{"formula": "Ca3ZnAl", "sg": "Cmcm, orthorhombic", "xc": "r²SCAN", "real permittivity ε′ at 633 nm": -7.9, "imaginary part of the relative permittivity at 633 nm": 7.9}
{"formula": "MoO3-II", "xc": "r2SCAN+rVV10", "Mo 4d electron count per atom (filled states)": 3.4, "DOS-weighted average of E − E_VBM over occupied Mo 4d states [eV]": -4.15, "O 2p electron count per atom (filled states)": 4.7, "DOS-weighted average of E − E_VBM over occupied O 2p states [eV]": -2.57}
{"formula": "Bi2O2S", "sg": "Pnnm, orthorhombic", "case": "mobile electrons", "xc": "r2SCAN with spin–orbit coupling", "remark": "The undoped crystal's own electrons and holes change the coefficient by 10 μV/K or more up to 10¹⁸ per cm³ at 900 K, and the second set's often at heavier doping and lower temperature too. Those values hang on the gap, and on giving electrons and holes the same relaxation time. r2SCAN usually makes a gap too narrow. HSE06 gives these bands a gap of 1.25 eV", "peak relaxation-time-normalized power factor at room temperature [×10¹⁰ W/(m K² s)]": 3.5, "peak relaxation-time-normalized power factor at 600 K [×10¹⁰ W/(m K² s)]": 11, "peak relaxation-time-normalized power factor at 900 K [×10¹⁰ W/(m K² s)]": 23}
{"formula": "Nb2PdPt", "sg": "Cmmm, orthorhombic", "xc": "r²SCAN", "Nb-4d N(E_F) per eV per Nb atom": 0.90, "Pd-4d N(E_F) per eV per Pd atom": 0.37, "Pt-5d N(E_F) per eV per Pt atom": 0.32}
{"formula": "CaFe2O4-type SrIn2O4", "case": "mobile electrons", "xc": "r2SCAN with spin–orbit coupling", "Seebeck coefficient (1e+18 cm⁻³ doping, 900 K) [μV/K]": -471, "Seebeck coefficient (1e+19 cm⁻³ doping, 900 K) [μV/K]": -276, "Seebeck coefficient (1e+20 cm⁻³ doping, 900 K) [μV/K]": -111}
{"formula": "L10 MnPd", "sg": "P4/mmm, tetragonal", "case": "Ba in dilute solid solution", "xc": "r²SCAN", "remark": "it replaces Mn", "ΔH_sol at saturation [eV]": 3.73, "change in volume on solute incorporation [Å³ per solute atom]": 23.7}
{"formula": "LiS2", "sg": "P2_1/c, monoclinic", "xc": "r2SCAN shifted to the HSE06 gap", "long-wavelength limit of the optical refractive index n_∞": 2.29, "optical dielectric constant": 5.25, "refractive index n (λ = 589 nm)": 2.43, "long-wavelength birefringence": 0.312, "optical anisotropy Δn (589 nm)": 0.373, "direct optical absorption onset E_onset at 1 μm⁻¹ [eV]": 2.98}
{"formula": "BaThI6", "sg": "Cc, monoclinic", "xc": "r2SCAN+rVV10", "formation energy relative to the convex hull [meV atom⁻¹]": 52, "E_coh per atom [eV atom⁻¹]": 3.77, "density [g/cm^3]": 4.88, "SOC-corrected formation energy [eV atom⁻¹]": -1.595}
{"formula": "PdAgZnAl", "sg": "F-43m, cubic", "xc": "r²SCAN", "V/N [A^3/atom]": 14.8}
{"formula": "MgCd2Zn4S7", "sg": "Cm, monoclinic", "case": "neutral vacancy on the S sublattice (site 1 of 7), 28-atom cell, from the pure elements", "xc": "GGA-PBEsol", "E_f [eV]": 3.86}
{"formula": "rhombohedral iridium trifluoride (10-11)/tetragonal manganese(II) fluoride (100) heterointerface", "xc": "r2SCAN+rVV10 with HSE06 band edges", "hole barrier from IrF3 into MnF2 [eV]": 0.96, "electron barrier from MnF2 into IrF3 [eV]": -0.63}
{"formula": "C7H8N2O2", "sg": "P-1, triclinic", "xc": "r2SCAN+rVV10", "mean Bader effective charge Q_B of C [e]": 0.43, "mean Bader effective charge Q_B of H [e]": 0.14, "mean Bader effective charge Q_B of O [e]": -1.20, "mean Bader effective charge Q_B of N [e]": -0.84}